DFT (r2SCAN) gives Nb2CoRu3 (Cmmm) an energy of formation of -0.18 eV/atom.
DFT (r2SCAN) gives Al2AsNZr5 (#15) an energy of formation of -1.02 eV/atom.
DFT (r2SCAN) gives B6C3ScTh2 (#191) an energy of formation of -0.67 eV/atom.
r2SCAN+rVV10 gives C14H17NO2S3 (#2) an energy of formation of -0.14 eV/atom.
PET-OMAD-S (machine-learned potential) predicts that Al2As8Ga3In3 (#160) has an energy of formation of -0.27 eV/atom.
hybrid DFT (HSE06) predicts that HfHgO3 (#2) has an energy of formation of -2.27 eV/atom.
DFT (r2SCAN) gives O4VY (#14) an energy of formation of -3.21 eV/atom.
DFT-PBEsol gives Ca3Li2Al (P4/mmm) an energy of formation of -0.07 eV/atom.